DFT (r2SCAN) run on CaRhO3 (space group Cmcm) finished: energy above the ground-state hull = 0.0 meV atom⁻¹, cohesive energy Ec = 5.13 eV per atom, total DOS at the Fermi energy = 0.29 per eV per atom, γ_bare = 3.45 mJ/(mol K²), crystallographic density Dx = 5.72 g/cm^3
PET-OMAD-S (machine-learned potential) run on ZrCaP₂ (space group R3̄m) finished: lowest zone-center optical phonon frequency (negative if imaginary) = 152.8 cm^-1, mean coefficient of linear thermal expansion at T = 300 K = 11.00 10⁻⁶/K, linear thermal expansion coefficient perpendicular to the c axis at 300 K = 5.183 10⁻⁶/K, linear thermal expansion coefficient parallel to the c axis at 300 K = 22.65 10⁻⁶/K, Grüneisen parameter at 300 K = 1.499, isobaric heat capacity at 300 K = 91.68 J/(mol K)
DFT (r2SCAN) run on Au₅Mg₄Y (space group P4/mmm) finished: energy above the ground-state hull = 28 meV atom⁻¹, cohesive energy Ec = 3.47 eV per atom, total DOS at the Fermi energy = 0.36 per eV per atom, γ_bare = 8.4 mJ/(mol K²), crystallographic density Dx = 10.46 g/cm^3, SOC-corrected formation energy = -0.676 eV per atom
PBEsol+DMFT run on NbTaHf₂Ge₂ (space group Immm) finished: Sommerfeld coefficient = 6.414 mJ/(mol K²)
DFT (r2SCAN) run on Sr2ZnAl7 (space group P-4m2) finished: energy above the ground-state hull = 18 meV atom⁻¹, cohesive energy Ec = 3.29 eV per atom, total DOS at the Fermi energy = 0.21 per eV per atom, γ_bare = 5.0 mJ/(mol K²), crystallographic density Dx = 3.27 g/cm^3
DFT (r2SCAN) run on ScCeGe (space group I4/mmm) finished: cohesive energy Ec = 4.73 eV per atom, total DOS at the Fermi energy = 0.79 per eV per atom, γ_bare = 5.61 mJ/(mol K²), crystallographic density Dx = 5.67 g/cm^3
DFT (r2SCAN) run on RbF·H2O (space group Pnma) finished: constant-volume heat capacity at 50 K = 32.0 J/(mol K), constant-volume heat capacity at 100 K = 52.5 J/(mol K), constant-volume heat capacity at 200 K = 69.0 J/(mol K), constant-volume heat capacity at 298 K = 78.0 J/(mol K), constant-volume heat capacity at 600 K = 94.5 J/(mol K), constant-volume heat capacity at 1000 K = 105.0 J/(mol K)
r2SCAN+U run on TiBi₂₅O₃₉ (space group P1) finished: energy above the ground-state hull = 23 meV atom⁻¹, total DOS at the Fermi energy = 0.13 per eV per atom, γ_bare = 19.5 mJ/(mol K²), crystallographic density Dx = 9.06 g/cm^3, SOC-corrected formation energy = -1.281 eV per atom
DFT (r2SCAN) run on Al₆Ga₂Sr (space group P4/mmm) finished: energy above the ground-state hull = 73 meV atom⁻¹, cohesive energy Ec = 3.39 eV per atom, total DOS at the Fermi energy = 0.37 per eV per atom, γ_bare = 7.74 mJ/(mol K²), crystallographic density Dx = 3.82 g/cm^3
DFT (r2SCAN) run on AlGa₂MnSe₆ (space group C2/c) finished: energy above the ground-state hull = 93 meV atom⁻¹, cohesive energy Ec = 3.48 eV per atom, total DOS at the Fermi energy = 0.22 per eV per atom, γ_bare = 5.1 mJ/(mol K²), crystallographic density Dx = 5.11 g/cm^3
r2SCAN+rVV10 run on Hf₂RbBr₉ (space group P2/c) finished: constant-volume heat capacity at 50 K = 164 J/(mol K), constant-volume heat capacity at 100 K = 239 J/(mol K), constant-volume heat capacity at 200 K = 281 J/(mol K), constant-volume heat capacity at 298 K = 290 J/(mol K), constant-volume heat capacity at 600 K = 298 J/(mol K), constant-volume heat capacity at 1000 K = 299 J/(mol K)
r2SCAN+rVV10 run on amorphous Al₀.₆₈Mg₀.₂₃B₀.₀₉O₁.₂₁N₀.₁₂ (remark: a learned potential made the glass) finished: lattice vibrational entropy at 300 K = 1.64 k_B per atom, vibrational zero-point energy = 91.7 meV atom⁻¹
DFT (r2SCAN) run on InSc₆P₂Se₃ (space group C2/m) finished: energy above the ground-state hull = 92 meV atom⁻¹, cohesive energy Ec = 4.96 eV per atom, total DOS at the Fermi energy = 0.35 per eV per atom, γ_bare = 9.8 mJ/(mol K²), crystallographic density Dx = 4.58 g/cm^3
r2SCAN+rVV10 run on RhLa₄PSe₂ (space group P2/m) finished: energy above the ground-state hull = 81 meV atom⁻¹, cohesive energy Ec = 5.71 eV per atom, total DOS at the Fermi energy = 0.83 per eV per atom, γ_bare = 15.60 mJ/(mol K²), crystallographic density Dx = 6.33 g/cm^3
PBEsol+DMFT run on PdCa₃As₄ (space group Immm) finished: Sommerfeld coefficient = 4.272 mJ/(mol K²)
DFT (r2SCAN) run on AlPd₆La₂B (space group R3̄m) finished: energy above the ground-state hull = 86 meV atom⁻¹, cohesive energy Ec = 5.00 eV per atom, total DOS at the Fermi energy = 0.35 per eV per atom, γ_bare = 8.2 mJ/(mol K²), crystallographic density Dx = 8.57 g/cm^3
PET-MAD, anharmonic (SCPH), at 300 K, on a structure that the potential relaxed and DFT didn't run on indium(III) iodide (InI3) (space group P3̄), temperature: 300 finished: mean atomic volume at 300 K by SCPH with a machine-learned force field (MLFF) = 40.53 Å^3/atom, SCPH vibrational entropy S_vib at 300 K (MLIP) = 207.2 J/(mol K) [experiment: InI3 (monoclinic, P21/c): standard entropy = 203.3 J/(mol K) (298 K)]
PBEsol+DMFT run on Ir3Co (space group I4/mmm), (100) surface, 5.6 Å film finished: Sommerfeld coefficient = 29.012 mJ/(mol K²)
PBEsol+DMFT run on CMo2 (space group P-3m1), +1.5% biaxial strain in the (10-10) plane finished: Sommerfeld coefficient = 3.774 mJ/(mol K²) [experiment: unstrained CMo2 (α-CMo2, orthorhombic, carbon ordered, Pbcn): Sommerfeld coefficient = 6.81 mJ/(mol K²)]
PBEsol+DMFT run on AlFe₃Ge (space group R3̄m) finished: Sommerfeld coefficient = 65.50 mJ/(mol K²)
DFT (r2SCAN) run on PtNi₃ (space group P6₃/mmc) finished: energy above the ground-state hull = 33 meV atom⁻¹, cohesive energy Ec = 4.97 eV per atom, total DOS at the Fermi energy = 0.91 per eV per atom, γ_bare = 8.60 mJ/(mol K²), crystallographic density Dx = 12.91 g/cm^3, SOC-corrected formation energy = -0.053 eV per atom
PET-OMAD-S (machine-learned potential) run on PdPt (space group Pmmn) finished: lowest zone-center optical phonon frequency (negative if imaginary) = 90.69 cm^-1, mean coefficient of linear thermal expansion at T = 300 K = 11.47 10⁻⁶/K, Grüneisen parameter at 300 K = 3.011, isobaric heat capacity at 300 K = 49.44 J/(mol K), entropy at 298.15 K = 75.00 J/(mol K)
DFT (r2SCAN) run on AuSn co-doped with Fe (3 of 10 Au sites) and Al (3 of 10 Sn sites) (remark: it fails the test of stability) finished: ΔV/V on formation from the elements = 1.41 %, formation energy = -0.1243 eV/atom, energy above the convex hull of competing phases = 0.1001 eV/atom
DFT (r2SCAN) run on Ti3ZnB4 (space group Pmmm) finished: energy above the ground-state hull = 14 meV atom⁻¹, cohesive energy Ec = 5.93 eV per atom, total DOS at the Fermi energy = 0.18 per eV per atom, γ_bare = 3.44 mJ/(mol K²), crystallographic density Dx = 5.17 g/cm^3
r2SCAN+rVV10 run on Cu2CdSnTe2Se2 (space group Fmm2) finished: S_vib(50 K) = 60.8 J/(mol K), S_vib(100 K) = 143.2 J/(mol K), S_vib(200 K) = 261.6 J/(mol K), S_vib(298 K) = 336.8 J/(mol K), S_vib(600 K) = 473.6 J/(mol K), S_vib(1000 K) = 575.2 J/(mol K)
DFT (r2SCAN) run on Ca2CuRhO6 (space group P21/c) finished: energy above the ground-state hull = 65 meV atom⁻¹, cohesive energy Ec = 4.81 eV per atom, total DOS at the Fermi energy = 0.19 per eV per atom, γ_bare = 4.4 mJ/(mol K²), crystallographic density Dx = 5.12 g/cm^3
DFT (r2SCAN) run on Ru₂CeSi₂ (space group I4/mmm) finished: energy above the ground-state hull = 0.0 meV atom⁻¹, cohesive energy Ec = 6.12 eV per atom, total DOS at the Fermi energy = 0.64 per eV per atom, γ_bare = 7.50 mJ/(mol K²), crystallographic density Dx = 7.72 g/cm^3 [experiment: Sommerfeld coefficient = 350 mJ/(mol K²) (tetragonal, approximate, zero field)]
DFT (r2SCAN) run on Sn₂NiHo (space group Pnma) (remark: 4f levels left out) finished: energy above the ground-state hull = 0.0 meV atom⁻¹, total DOS at the Fermi energy = 0.32 per eV per atom, γ_bare = 3.00 mJ/(mol K²), crystallographic density Dx = 8.98 g/cm^3, SOC-corrected formation energy = -0.588 eV per atom
PET-MAD, anharmonic (SCPH), at 300 K, on a structure that the potential relaxed and DFT didn't run on SnInPd₂Ba (space group P4/nmm), temperature: 300 finished: mean atomic volume at 300 K by SCPH with a machine-learned force field (MLFF) = 24.92 Å^3/atom, SCPH vibrational entropy S_vib at 300 K (MLIP) = 229.5 J/(mol K)
DFT (r2SCAN) run on Ir₂Y₇S₂ (space group Imm2) finished: energy above the ground-state hull = 62 meV atom⁻¹, cohesive energy Ec = 5.65 eV per atom, total DOS at the Fermi energy = 0.53 per eV per atom, γ_bare = 13.6 mJ/(mol K²), crystallographic density Dx = 6.71 g/cm^3, SOC-corrected formation energy = -1.194 eV per atom
r2SCAN+rVV10 run on Ce2SeCl2 (space group R-3m) finished: energy above the ground-state hull = 28 meV atom⁻¹, cohesive energy Ec = 5.11 eV per atom, total DOS at the Fermi energy = 0.67 per eV per atom, γ_bare = 7.85 mJ/(mol K²), crystallographic density Dx = 5.05 g/cm^3
DFT (r2SCAN) run on Au₂V₃Ti₃ (space group R32) finished: cohesive energy Ec = 4.64 eV per atom, total DOS at the Fermi energy = 0.48 per eV per atom, γ_bare = 9.12 mJ/(mol K²), crystallographic density Dx = 9.19 g/cm^3, SOC-corrected formation energy = -0.316 eV per atom